Computed values

Formula; Symmetry; System; Functional; Result
insoluble anhydrite (calcium sulphate); -; substitutional magnesium impurity at the calcium site (Mg_Ca); r2SCAN with HSE06 band edges; emission bandwidth at room temperature for electron capture by a center of charge +1 0.81 eV
FeInIrS5; P2/m; -; HSE06+D3; "largest atomic magnetic moment 3.67 μB; magnetization 0.00 T; lowest energy among non-FM spin configurations, referenced to FM -139 meV per magnetic atom"
(H3O)2(NO2)(NO3)3; P1; -; r2SCAN+rVV10; compression modulus 9 GPa
TmMoO4F; P21/c; -; r²SCAN; "elastic constant C11 165 GPa; elastic constant C12 70.7 GPa; elastic constant C13 67.1 GPa; elastic constant C22 156 GPa; elastic constant C23 66.5 GPa; elastic constant C33 170 GPa"